Computed values

Y6Al2SiS14 (P3, trigonal), T = 300 K; r2SCAN; lattice thermal conductivity 1.8 W/(m K); isotopically pure lattice thermal conductivity 1.8 W/(m K); lattice thermal conductivity in 100 nm grains 1.3 W/(m K); lattice thermal diffusivity 1.0 mm²/s; isochoric heat capacity 1.75 MJ/(m³ K); heat capacity weighted anharmonic linewidth percent of frequency 2.3
phenakite-type lithium selenate; r2SCAN+SOC; valence spin splitting 0.00 meV; valence spin splitting coefficient α 0.00 eV Å; conduction spin splitting 0.00 meV; conduction spin splitting coefficient α 0.00 eV Å
wurtzite aluminium arsenide, under uniaxial strain of -1% in the [0001] direction; PBEsol+D3 (remark: doubtful); electron effective mass 0.30 electron masses; vs measured: unstrained AlAs (F-43m): electron mass 0.71 m_e (low temperature)
NiGeS (Pca21, orthorhombic); r2SCAN; bulk modulus 125 GPa
ordered In0.125Ga0.875As (F-43m, cubic), As_i defect; r2SCAN with HSE06 band edges; transition level above valence band (+1/0) 0.75 eV; transition level below conduction band (+1/0) 0.30 eV; transition level above valence band (0/-1) 0.88 eV; transition level below conduction band (0/-1) 0.17 eV
dicalcium manganate (I4/mmm, tetragonal); PBEsol+DMFT at 600 K; magnetic ions' share of the states at the poorer edge of the gap by DMFT, taken as 0 if there is no gap or a wide band sets it 62 %
Ga2GeSe (I-42d, tetragonal), V_Ge defect, in the growth environment that most promotes this defect; r2SCAN with HSE06 band edges (remark: further charges may be stable); formation energy with Fermi level at valence band top (charge +2) 1.80 eV; formation energy with Fermi level at valence band top (charge +1) 2.11 eV; formation energy with Fermi level at valence band top (charge 0) 2.16 eV; formation energy with Fermi level at valence band top (charge -1) 2.88 eV; formation energy with Fermi level at valence band top (charge -2) 3.30 eV
kieserite-type ZnSeO4·H2O; r2SCAN; electrons per atom (filled shells, Zn 3d) 10; band centre from the valence band top (filled shells, Zn 3d) -3.77 eV; electrons per atom (filled shells, H 1s) 0.4; band centre from the valence band top (filled shells, H 1s) -7.22 eV; electrons per atom (filled shells, Se 4p) 1.4; band centre from the valence band top (filled shells, Se 4p) -5.50 eV